Crystal; Space group; Method; Result
CsRbSe5; Cm; r2SCAN+rVV10; "second-order elastic constant C11 35.7 GPa; second-order elastic constant C12 19.1 GPa; second-order elastic constant C13 14.2 GPa; second-order elastic constant C22 33.0 GPa; second-order elastic constant C23 11.0 GPa; second-order elastic constant C33 29.5 GPa"
Er3Cu3Sb4; I-43d; r²SCAN; "second-order elastic constant C11 162 GPa; second-order elastic constant C12 47.5 GPa; second-order elastic constant C44 55.5 GPa"
ZrSeS; P3m1; r2SCAN+rVV10; "second-order elastic constant C11 129 GPa; second-order elastic constant C12 26.8 GPa; second-order elastic constant C13 8.9 GPa; second-order elastic constant C33 37.0 GPa; second-order elastic constant C44 10.4 GPa; second-order elastic constant C14 -3.1 GPa"
Sc6Ir2O; P21/c; r²SCAN; "second-order elastic constant C11 167 GPa; second-order elastic constant C12 80.8 GPa; second-order elastic constant C13 92.5 GPa; second-order elastic constant C22 113 GPa; second-order elastic constant C23 71.1 GPa; second-order elastic constant C33 126 GPa"